Calculated properties

Ga2Sc8BiYN12 (space group C2/m, monoclinic) / PET-OMat-S (machine-learned potential) / unit cell volume 581.9 Å³ / number of formula units Z 2
tetragonal CaZrIr<sub>2</sub>Al (space group I-4m2) / SOGGA11 / unit cell volume 206.7 Å³ / number of atoms in the cell 10 / volume per atom 20.67 Å³
orthorhombic CdTiO<sub>3</sub> (space group Pnma) / r2SCAN meta-GGA / volume of the conventional unit cell (Z = 4) 221.2 Å³
monoclinic K<sub>5</sub>H<sub>3</sub>F<sub>2</sub> (space group C2/m) / PET-MAD-S 1.6 (machine-learned potential) / cell volume V (Z = 2) 411.6 Å³
tetragonal RuPt<sub>2</sub>Ni<sub>3</sub>Si<sub>6</sub> (space group P4mm) / SevenNet-l3i5 (machine-learned potential) (remark: doubtful: it relaxed to a cell whose proportions differ from the given one's by over 8%) / unit cell volume 158.3 Å³ / number of atoms in the cell 12
triclinic Sc<sub>2</sub>SbAsO<sub>8</sub> (space group P-1) / LAK / unit cell volume 135.7 Å³ / number of formula units Z 1
CsInI2 (space group P-3m1, no. 164) / PET-OMAD-S (machine-learned potential) / unit cell volume 186.9 Å³ / number of formula units Z 1 / volume per atom 46.73 Å³
trigonal GaAlN<sub>2</sub> (space group P3m1) / revTPSS / unit cell volume 88.19 Å³ / number of formula units Z 2
trigonal SiGe<sub>5</sub>C<sub>2</sub> (space group P3m1) / optB88-vdW / cell volume 154.2 Å³ / number of atoms in the cell 8 / volume per atom 19.28 Å³
monoclinic K<sub>2</sub>Cu<sub>2</sub>NiO<sub>4</sub> (space group C2/m) / r2SCAN meta-GGA / unit cell volume (18 atoms) 285.3 Å³
tetragonal Tb<sub>15</sub>P<sub>14</sub> (space group I4/m) / r2SCAN meta-GGA / cell volume (58 atoms) 1377 Å³
orthorhombic TiRuPt (space group Amm2) / r2SCAN meta-GGA / volume of the conventional unit cell (Z = 4) 175.9 Å³ / volume per atom 14.66 Å³
rhombohedral Ta<sub>3</sub>WO<sub>6</sub> (space group R3) / r2SCAN meta-GGA / volume of the conventional unit cell (hexagonal axes, 30 atoms) 337.6 Å³
rhombohedral Zr<sub>2</sub>CN (space group R-3m) / DFT (PBEsol) / cell volume V (hexagonal axes) 295.4 Å³ / number of atoms in the cell 24 / volume per atom 12.31 Å³
orthorhombic TaW<sub>3</sub> (space group Ama2) / PBE+SOC / volume of the conventional unit cell 267.8 Å³ / number of atoms in the cell 16 / volume per atom 16.73 Å³
monoclinic Ba<sub>2</sub>La<sub>4</sub>S<sub>5</sub>O<sub>3</sub> (space group Cm) / MACE-MPA-0+D3(BJ) (machine-learned potential) / cell volume V (Z = 2) 744.8 Å³ / volume per atom 26.60 Å³